{"compound": "O8 Sr1 Ti1 V2", "space_group": "C2/m", "method": "PET-MAD-S 1.6+D3(BJ) (machine-learned potential)", "conventional cell volume (Z = 2) [Å³]": 337.8}
{"compound": "B2 LaTl", "method": "PET-OMAD-S (machine-learned potential)", "conventional cell volume [Å³]": 59.58, "number of atoms in the cell": 2}
{"compound": "Au1 Cu2 Pt2", "space_group": "C2/m", "method": "BEEF-vdW", "conventional cell volume [Å³]": 151.5, "number of atoms in the cell": 10}
{"compound": "Hf1 O12 Pb1 Ta2 Y2", "space_group": "P2/c", "method": "r2SCAN", "conventional cell volume [Å³]": 456.1, "number of atoms in the cell": 36, "volume per atom [Å³]": 12.67}
{"compound": "BaBi2O4", "space_group": "R-3m", "method": "MACE-MPA-0+D3(BJ) (machine-learned potential)", "conventional cell volume (hexagonal axes, Z = 3) [Å³]": 432.7}
{"compound": "Al1 In2 N4 Y1", "space_group": "Pm", "method": "rMS-RPBEl", "conventional cell volume [Å³]": 120.0, "number of formula units Z": 1}
{"compound": "Co1 Y3 Zn2", "space_group": "P4/mmm", "method": "HSE06", "conventional cell volume (Z = 1) [Å³]": 133.9}
{"compound": "Mo4 S2 Se1 Te5", "space_group": "Cm", "method": "LDA", "conventional cell volume [Å³]": 522.5, "number of atoms in the cell": 24}
{"compound": "Be1 Hg1 S2", "space_group": "Pmc2₁", "method": "optPBE-vdW", "conventional cell volume (8 atoms) [Å³]": 160.3}
{"compound": "Ga5As5H5IBr4", "space_group": "Cm", "method": "r2SCAN+rVV10", "conventional cell volume [Å³]": 918.0, "number of atoms in the cell": 40, "volume per atom [Å³]": 22.95}
{"compound": "Ge1 Ti1", "space_group": "F4̄3m", "method": "PBE", "conventional cell volume (Z = 4) [Å³]": 199.5}
{"compound": "Ge1 Hf1 Li1 Rh1", "space_group": "F4̄3m", "method": "r2SCAN", "conventional cell volume (16 atoms) [Å³]": 238.6}
{"compound": "Na2 Sc1 Se4 Y1", "space_group": "P2/m", "method": "optPBE-vdW", "conventional cell volume (8 atoms) [Å³]": 197.7}
{"compound": "Al2 Au2 Zr1", "space_group": "C2/m", "method": "r2SCAN", "conventional cell volume (Z = 4) [Å³]": 349.8, "volume per atom [Å³]": 17.49}
{"compound": "AgCu4NiBi2", "space_group": "Pm", "method": "LDA", "conventional cell volume [Å³]": 126.2, "number of formula units Z": 1}
{"compound": "Ca1 Co2 Sn2", "space_group": "I4/mmm", "method": "HISS", "conventional cell volume [Å³]": 195.2, "number of formula units Z": 2}
{"compound": "Al2 Hg1 O4", "space_group": "Fd3̄m", "method": "r2SCAN", "conventional cell volume (56 atoms) [Å³]": 604.2}
{"compound": "Be4 Ga1 Ir1", "space_group": "F4̄3m", "method": "r2SCAN", "conventional cell volume [Å³]": 229.1, "number of formula units Z": 4, "volume per atom [Å³]": 9.544}
{"compound": "Ge1 Nb1 Si3 W1", "space_group": "Cm", "method": "PBE", "conventional cell volume (Z = 2) [Å³]": 176.1}
{"compound": "ordered GaP₀.₈As₀.₂", "space_group": "R3m", "method": "PET-OMat-S (machine-learned potential)", "conventional cell volume (hexagonal axes) [Å³]": 642.8, "number of atoms in the cell": 30, "volume per atom [Å³]": 21.43}
{"compound": "I6 Na2 Pb1 Sn1", "space_group": "P4/m", "method": "PBE", "conventional cell volume [Å³]": 458.7, "number of atoms in the cell": 10, "volume per atom [Å³]": 45.87}
{"compound": "W", "space_group": "Im3̄m", "method": "rev-vdW-DF2", "conventional cell volume (2 atoms) [Å³]": 31.63}
{"compound": "Ba1 Ca2 Mg1", "space_group": "Fm3̄m", "method": "PET-OMat-S (machine-learned potential)", "conventional cell volume (Z = 4) [Å³]": 617.0, "volume per atom [Å³]": 38.56}
{"compound": "ordered Hf₀.₇₅Zr₀.₂₅N", "space_group": "Pm3̄m", "method": "MACE-MPA-0 (machine-learned potential)", "conventional cell volume [Å³]": 94.34, "number of atoms in the cell": 8}
{"compound": "La1 Ni4 Si4 Y3", "space_group": "P4mm", "method": "PBE", "conventional cell volume [Å³]": 220.6, "number of atoms in the cell": 12}
{"compound": "C18H12P4", "space_group": "P-1", "method": "r2SCAN+D3(BJ)", "conventional cell volume (Z = 1) [Å³]": 427.3}
{"compound": "Be1 Cd4 S4 Se1", "space_group": "R3m", "method": "SG4", "conventional cell volume (hexagonal axes) [Å³]": 696.9, "number of formula units Z": 3}
{"compound": "C1 Hf2 N2 Ti1", "space_group": "I4/mmm", "method": "SCAN", "conventional cell volume (Z = 2) [Å³]": 133.0}
{"compound": "Cl2 H1 Rb1", "space_group": "I4/mcm", "method": "r2SCAN-L", "conventional cell volume [Å³]": 406.1, "number of atoms in the cell": 16}
{"compound": "Be1 Cr1 Dy3 S7", "space_group": "P6₃", "method": "PBE", "conventional cell volume (24 atoms) [Å³]": 476.6}
{"compound": "Mg5SnO4(BO3)2", "space_group": "P2/m", "method": "r2SCAN", "conventional cell volume (Z = 1) [Å³]": 178.4}
{"compound": "Nb1 Ru4 Y3", "space_group": "P4/mmm", "method": "r2SCAN", "conventional cell volume (Z = 1) [Å³]": 148.1}